DFT results

Calculations on CrTe2 (chromium ditelluride) (space group P6_3/mmc) with r²SCAN+rVV10 yield a largest sphere-integrated spin magnetic moment of 2.80 Bohr magnetons. Calculations on Sr(VO)2(PO4)2·4H2O (space group Cc) with r²SCAN+U yield a net magnetic moment μ of 0.1 Bohr magnetons per atom. Calculations on Au3Sn5Sb (space group P2/m) with r2SCAN meta-GGA yield a nearest-neighbour Au–Sb distance of 2.73 angstrom and a nearest-neighbour Au–Sn distance of 2.73 angstrom. With r2SCAN meta-GGA, we obtain for TiP2S6 (space group Fdd2) a bulk modulus K of 14 GPa.